KW₃Cl₉ (P3̄1m) was studied in r2SCAN+U, where its heat capacity at 50 K and constant volume equals 108 J/(mol K), its heat capacity at 100 K and constant volume equals 199 J/(mol K), its heat capacity at 200 K and constant volume equals 277 J/(mol K), its heat capacity at 298 K and constant volume equals 300 J/(mol K), its heat capacity at 600 K and constant volume equals 318 J/(mol K) and its heat capacity at 1000 K and constant volume equals 322 J/(mol K).

Mg₂GeO₄ (Imma) was studied in r²SCAN, where its heat capacity at 50 K and constant volume equals 7.0 J/(mol K), its heat capacity at 100 K and constant volume equals 32.2 J/(mol K), its heat capacity at 200 K and constant volume equals 89.6 J/(mol K), its heat capacity at 298 K and constant volume equals 123.9 J/(mol K), its heat capacity at 600 K and constant volume equals 158.9 J/(mol K) and its heat capacity at 1000 K and constant volume equals 168.7 J/(mol K).

BaNi2S4 (P21/m) was studied in r²SCAN, where its heat capacity at 50 K and constant volume equals 37.8 J/(mol K), its heat capacity at 100 K and constant volume equals 86.1 J/(mol K), its heat capacity at 200 K and constant volume equals 137.2 J/(mol K), its heat capacity at 298 K and constant volume equals 155.4 J/(mol K), its heat capacity at 600 K and constant volume equals 169.4 J/(mol K) and its heat capacity at 1000 K and constant volume equals 172.9 J/(mol K).

SiPN₃ (Cc) was studied in r²SCAN, where its heat capacity at 50 K and constant volume equals 2.5 J/(mol K), its heat capacity at 100 K and constant volume equals 15.0 J/(mol K), its heat capacity at 200 K and constant volume equals 44.0 J/(mol K), its heat capacity at 298 K and constant volume equals 66.0 J/(mol K), its heat capacity at 600 K and constant volume equals 101.0 J/(mol K) and its heat capacity at 1000 K and constant volume equals 114.5 J/(mol K).

Rb2LiAsO4 (Cmc21) was studied in r²SCAN, where its heat capacity at 50 K and constant volume equals 52.8 J/(mol K), its heat capacity at 100 K and constant volume equals 90.4 J/(mol K), its heat capacity at 200 K and constant volume equals 132.8 J/(mol K), its heat capacity at 298 K and constant volume equals 156.8 J/(mol K), its heat capacity at 600 K and constant volume equals 184.8 J/(mol K) and its heat capacity at 1000 K and constant volume equals 193.6 J/(mol K).

La₆MoO₁₂ (R3̄) was studied in r²SCAN, where its heat capacity at 50 K and constant volume equals 80 J/(mol K), its heat capacity at 100 K and constant volume equals 192 J/(mol K), its heat capacity at 200 K and constant volume equals 332 J/(mol K), its heat capacity at 298 K and constant volume equals 395 J/(mol K), its heat capacity at 600 K and constant volume equals 450 J/(mol K) and its heat capacity at 1000 K and constant volume equals 466 J/(mol K).

Ga2SnO4 (Ama2) was studied in r²SCAN, where its heat capacity at 50 K and constant volume equals 30.8 J/(mol K), its heat capacity at 100 K and constant volume equals 66.5 J/(mol K), its heat capacity at 200 K and constant volume equals 109.9 J/(mol K), its heat capacity at 298 K and constant volume equals 134.4 J/(mol K), its heat capacity at 600 K and constant volume equals 161.7 J/(mol K) and its heat capacity at 1000 K and constant volume equals 169.4 J/(mol K).

Within r²SCAN, Cd4Al6O12S (I-43m) is found to have a heat capacity at 50 K and constant volume of 80 J/(mol K), a heat capacity at 100 K and constant volume of 182 J/(mol K), a heat capacity at 200 K and constant volume of 320 J/(mol K), a heat capacity at 298 K and constant volume of 407 J/(mol K), a heat capacity at 600 K and constant volume of 515 J/(mol K) and a heat capacity at 1000 K and constant volume of 552 J/(mol K).

Within r²SCAN, LaTaON2 (Pmc21) is found to have a heat capacity at 50 K and constant volume of 21.5 J/(mol K), a heat capacity at 100 K and constant volume of 48.5 J/(mol K), a heat capacity at 200 K and constant volume of 82.0 J/(mol K), a heat capacity at 298 K and constant volume of 98.5 J/(mol K), a heat capacity at 600 K and constant volume of 116.5 J/(mol K) and a heat capacity at 1000 K and constant volume of 121.5 J/(mol K).

Within r2SCAN+U, calcite-type CrBO₃ is found to have a heat capacity at 50 K and constant volume of 2.5 J/(mol K), a heat capacity at 100 K and constant volume of 17.5 J/(mol K), a heat capacity at 200 K and constant volume of 51.0 J/(mol K), a heat capacity at 298 K and constant volume of 73.0 J/(mol K), a heat capacity at 600 K and constant volume of 104.0 J/(mol K) and a heat capacity at 1000 K and constant volume of 116.0 J/(mol K).

Within r²SCAN, AgCuGa2O4 (P-6m2) is found to have a heat capacity at 50 K and constant volume of 29.6 J/(mol K), a heat capacity at 100 K and constant volume of 68.8 J/(mol K), a heat capacity at 200 K and constant volume of 124.8 J/(mol K), a heat capacity at 298 K and constant volume of 156.0 J/(mol K), a heat capacity at 600 K and constant volume of 186.4 J/(mol K) and a heat capacity at 1000 K and constant volume of 194.4 J/(mol K).

Within r²SCAN, K₄PbO₄ (P1̄) is found to have a heat capacity at 50 K and constant volume of 65.7 J/(mol K), a heat capacity at 100 K and constant volume of 130.5 J/(mol K), a heat capacity at 200 K and constant volume of 181.8 J/(mol K), a heat capacity at 298 K and constant volume of 200.7 J/(mol K), a heat capacity at 600 K and constant volume of 217.8 J/(mol K) and a heat capacity at 1000 K and constant volume of 222.3 J/(mol K).